NbNiB2 [Pnma] by r2SCAN → Cp at room temperature 74.4 J/(mol K), specific heat capacity at room temperature 0.430 J/(g K), molar electronic heat capacity Ce 0.8 J/(mol K)
Mo3Co3C [Fd-3m] by r2SCAN → Cp at room temperature 159.6 J/(mol K), specific heat capacity at room temperature 0.336 J/(g K), molar electronic heat capacity Ce 4.2 J/(mol K)
CoRu [Pmma] by r2SCAN → Cp at room temperature 48.8 J/(mol K), specific heat capacity at room temperature 0.305 J/(g K), molar electronic heat capacity Ce 1.4 J/(mol K)
CoGa3 [P42/mnm] by r2SCAN → Cp at room temperature 95.6 J/(mol K), specific heat capacity at room temperature 0.356 J/(g K), molar electronic heat capacity Ce 0.8 J/(mol K)
MnRhAs [P-62m] by r2SCAN → Cp at room temperature 73.8 J/(mol K), specific heat capacity at room temperature 0.317 J/(g K), molar electronic heat capacity Ce 0.9 J/(mol K)
G-phase Zr6Co7Al16 by r2SCAN → Cp at room temperature 655 J/(mol K), specific heat capacity at room temperature 0.472 J/(g K), molar electronic heat capacity Ce 12 J/(mol K)
Ni [Fm-3m] by r2SCAN → Cp at room temperature 24.2 J/(mol K), specific heat capacity at room temperature 0.412 J/(g K), molar electronic heat capacity Ce 0.9 J/(mol K) [experiment: heat capacity = 25.8 J/(mol K) (300 K)]
LaMgPd [P-62m] by r2SCAN → Cp at room temperature 75.3 J/(mol K), specific heat capacity at room temperature 0.279 J/(g K), molar electronic heat capacity Ce 1.5 J/(mol K)